DFT results

formula, space group, case, theory, remark, result
Sr2O(CN2), R-3m, holes, HSE06 + SOC, -, maximum power factor divided by relaxation time at 300 K 17 ×10¹⁰ W/(m K² s); maximum power factor divided by relaxation time at 600 K 36 ×10¹⁰ W/(m K² s); maximum power factor divided by relaxation time at 900 K 42 ×10¹⁰ W/(m K² s)
As2 Ca1 O7 Sr1, P-1, free carriers (electrons), HSE06 + SOC, -, maximum power factor divided by relaxation time at 300 K 2.8 ×10¹⁰ W/(m K² s); maximum power factor divided by relaxation time at 600 K 7.7 ×10¹⁰ W/(m K² s); maximum power factor divided by relaxation time at 900 K 14 ×10¹⁰ W/(m K² s)
Ba2BiSbO6, C2/m, electrons, HSE06 + SOC, -, maximum power factor divided by relaxation time at 300 K with a Seebeck coefficient magnitude of at least 100 μV/K 8.9 ×10¹⁰ W/(m K² s)
LaBi5O9, Cm, holes, HSE06 + SOC, -, maximum power factor divided by relaxation time at 300 K 10 ×10¹⁰ W/(m K² s); maximum power factor divided by relaxation time at 600 K 12 ×10¹⁰ W/(m K² s); maximum power factor divided by relaxation time at 900 K 12 ×10¹⁰ W/(m K² s)
MgSn2O3, Pnma, electrons, HSE06 + SOC, -, maximum power factor divided by relaxation time at 300 K 9.9 ×10¹⁰ W/(m K² s); maximum power factor divided by relaxation time at 600 K 28 ×10¹⁰ W/(m K² s); maximum power factor divided by relaxation time at 900 K 48 ×10¹⁰ W/(m K² s)
orthorhombic calcium hafnate, -, free carriers (electrons), HSE06 + SOC, -, maximum power factor divided by relaxation time at 300 K with a Seebeck coefficient magnitude of at least 100 μV/K 6.1 ×10¹⁰ W/(m K² s)
Ba3 Bi2 O9 Sr1, P-3m1, free carriers (electrons), r2SCAN + SOC, "The undoped crystal's own electrons and holes change the coefficient by 10 μV/K or more up to 10¹⁹ per cm³ at 900 K, and the second set's often at heavier doping and lower temperature too. Those values hang on the gap, and on giving electrons and holes the same relaxation time. r2SCAN usually makes a gap too narrow", maximum power factor divided by relaxation time at 300 K 2.1 ×10¹⁰ W/(m K² s); maximum power factor divided by relaxation time at 600 K 5.7 ×10¹⁰ W/(m K² s); maximum power factor divided by relaxation time at 900 K 10 ×10¹⁰ W/(m K² s)
Bi2 Ca2 O2 S3, C2/m, p-type carriers, r2SCAN + SOC, -, maximum power factor divided by relaxation time at 300 K with a Seebeck coefficient magnitude of at least 100 μV/K 4.8 ×10¹⁰ W/(m K² s); maximum power factor divided by relaxation time at 600 K with a Seebeck coefficient magnitude of at least 100 μV/K 15 ×10¹⁰ W/(m K² s)
monoclinic yttrium oxide, -, free carriers (electrons), r2SCAN + SOC, -, maximum power factor divided by relaxation time at 300 K 4.4 ×10¹⁰ W/(m K² s); maximum power factor divided by relaxation time at 600 K 12 ×10¹⁰ W/(m K² s); maximum power factor divided by relaxation time at 900 K 20 ×10¹⁰ W/(m K² s)
lead tetragermanate, C2, p-type carriers, r2SCAN + SOC, -, maximum power factor divided by relaxation time at 300 K 14 ×10¹⁰ W/(m K² s); maximum power factor divided by relaxation time at 600 K 17 ×10¹⁰ W/(m K² s); maximum power factor divided by relaxation time at 900 K 17 ×10¹⁰ W/(m K² s)
Cu1 N2 Nb1, R-3m, p-type carriers, HSE06 + SOC, -, maximum power factor divided by relaxation time at 300 K 38 ×10¹⁰ W/(m K² s); maximum power factor divided by relaxation time at 600 K 89 ×10¹⁰ W/(m K² s); maximum power factor divided by relaxation time at 900 K 130 ×10¹⁰ W/(m K² s)
Al1 N7 O2 Si5 Sr1, P1, p-type carriers, r2SCAN + SOC, -, maximum power factor divided by relaxation time at 300 K 6.8 ×10¹⁰ W/(m K² s); maximum power factor divided by relaxation time at 600 K 15 ×10¹⁰ W/(m K² s); maximum power factor divided by relaxation time at 900 K 18 ×10¹⁰ W/(m K² s)
Ca1 O12 Pd3 Ti4, Im-3, p-type carriers, HSE06 + SOC, "The holes are so heavy that they may hop rather than move in bands, which the calculation assumes", maximum power factor divided by relaxation time at 300 K 13 ×10¹⁰ W/(m K² s); maximum power factor divided by relaxation time at 600 K 22 ×10¹⁰ W/(m K² s); maximum power factor divided by relaxation time at 900 K 22 ×10¹⁰ W/(m K² s)
TlPd3O4, Fm-3m, holes, HSE06 + SOC, -, maximum power factor divided by relaxation time at 300 K 9.6 ×10¹⁰ W/(m K² s); maximum power factor divided by relaxation time at 600 K 21 ×10¹⁰ W/(m K² s); maximum power factor divided by relaxation time at 900 K 27 ×10¹⁰ W/(m K² s)
Ca1 Mg1 P2 Sr1, Cmc21, free carriers (electrons), HSE06 + SOC, -, maximum power factor divided by relaxation time at 300 K 3.7 ×10¹⁰ W/(m K² s); maximum power factor divided by relaxation time at 600 K 11 ×10¹⁰ W/(m K² s); maximum power factor divided by relaxation time at 900 K 22 ×10¹⁰ W/(m K² s)
Ca3MoO6, P21/c, holes, HSE06 + SOC, "The holes are so heavy that they may hop rather than move in bands, which the calculation assumes", maximum power factor divided by relaxation time at 300 K 17 ×10¹⁰ W/(m K² s); maximum power factor divided by relaxation time at 600 K 19 ×10¹⁰ W/(m K² s); maximum power factor divided by relaxation time at 900 K 19 ×10¹⁰ W/(m K² s)